First-principles data

Within r²SCAN, Ga3AlO3 (space group #12) is found to have a unit-cell volume (Z = 20) of 1785 Å³.
Within r²SCAN, Cu2AlBS4 (space group #82) is found to have a unit-cell volume (Z = 2) of 258.4 Å³ and a volume per atom of 16.15 Å³.
CaCu2SnSe4 (space group I222) was studied in r²SCAN, where its unit-cell volume (Z = 2) equals 395.4 Å³.
Within MACE-MPA-0 (machine-learned potential), Zr2TiC3 (space group #164) is found to have a cell volume of 73.89 Å³ and a number of formula units Z of 1.
HfTaC2 (space group #115) was studied in DFT-LDA, where its unit cell volume equals 57.21 Å³, its number of formula units Z equals 1 and its volume per atom equals 14.30 Å³.
Within TPSS, Ti2CAs (space group R3m) is found to have a unit cell volume (hexagonal axes) of 159.3 Å³ and a number of atoms in the cell of 12.
MgNi2Si3 (space group #139) was studied in GGA-PBEsol, where its cell volume (Z = 4) equals 338.1 Å³.
NaBi3O4Br2 (space group #38) was studied in PET-OMat-S+D3(BJ) (machine-learned potential), where its cell volume V equals 385.8 Å³, its number of formula units Z equals 2 and its volume per atom equals 19.29 Å³.
Within optB86b-vdW, W2Mo (space group Fmmm) is found to have a unit-cell volume (12 atoms) of 188.8 Å³.
SrRhSi3 (space group I4mm) was studied in r²SCAN, where its volume of the unit cell equals 181.1 Å³ and its number of formula units Z equals 2.
Within SevenNet-0 (machine-learned potential), PdNi3Ge4 (space group Pm) is found to have a unit cell volume (8 atoms) of 115.1 Å³.
Within r²SCAN, PtNiAl3 (space group #156) is found to have a unit cell volume (5 atoms) of 73.85 Å³.
Within PBE+D3(BJ), MoReS4 (space group Cm) is found to have a unit cell volume (12 atoms) of 204.6 Å³.
RbCuF4 (space group #140) was studied in GGA-PBE, where its unit cell volume (Z = 4) equals 452.9 Å³.
Within HSE, BaHfS3 (space group #148) is found to have a cell volume (hexagonal axes, Z = 6) of 801.3 Å³.
RaSr3Ca4Co4(PO4)8 (space group #1) was studied in r²SCAN+U, where its unit cell volume (Z = 1) equals 669.8 Å³.
Within r²SCAN+rVV10, C15H12S8 (space group #14) is found to have a volume of the conventional unit cell (70 atoms) of 888.3 Å³.
Cs2ThAu2Te4 (space group #12) was studied in MS0, where its conventional cell volume equals 705.7 Å³, its number of atoms in the cell equals 18 and its volume per atom equals 39.20 Å³.
Within GGA-PBEsol, ordered Hf0.5Ti0.5N (space group #59) is found to have a unit cell volume (8 atoms) of 83.28 Å³.
Sc4CuSeS2 (space group #10) was studied in MACE-MPA-0 (machine-learned potential), where its unit cell volume equals 148.8 Å³ and its number of formula units Z equals 1.
Within HSE06+D3(BJ), BiSeCl (space group #186) is found to have a volume of the conventional unit cell of 170.0 Å³ and a number of formula units Z of 2.
CsCl-type CoAl was studied in GGA-PBEsol, where its unit cell volume equals 22.67 Å³ and its number of formula units Z equals 1.
Ti2Ni3 (space group #12) was studied in GGA-PBEsol, where its unit cell volume equals 123.3 Å³ and its number of formula units Z equals 2.
Ga2Al4NAs5 (space group #156) was studied in PET-OMat-S (machine-learned potential), where its unit cell volume equals 255.3 Å³ and its number of atoms in the cell equals 12.
Within r²SCAN, LiGdHfO4 (space group #129) is found to have a conventional cell volume of 187.0 Å³ and a number of atoms in the cell of 14.
Within HSEsol, Cs20BiAs3S16F8 (space group #38) is found to have a cell volume V of 3433 Å³ and a number of atoms in the cell of 96.
GeSi3O8 (space group #47) was studied in r²SCAN, where its cell volume equals 98.01 Å³ and its number of formula units Z equals 1.
TaW (space group #65) was studied in GGA-PBEsol, where its unit cell volume (4 atoms) equals 66.08 Å³ and its volume per atom equals 16.52 Å³.
KRbAu2 (space group #123) was studied in r²SCAN, where its volume of the unit cell equals 129.1 Å³ and its number of formula units Z equals 1.
ordered Ga2CS0.5Se0.5 (space group #82) was studied in HSE, where its volume of the unit cell equals 262.6 Å³ and its number of atoms in the cell equals 16.
NaCl-type InTe was studied in AM05, where its unit-cell volume equals 238.8 Å³ and its number of formula units Z equals 4.
Pb3SnTe4 (space group #12) was studied in GFN1-xTB (tight binding), where its unit cell volume equals 460.9 Å³ and its number of atoms in the cell equals 16.